We ran DFT (r2SCAN) on ZrTi2Ir2In3 [Amm2] and found that its unit cell volume is 296.0 Å³, its number of formula units Z is 2 and its volume per atom is 18.50 Å³.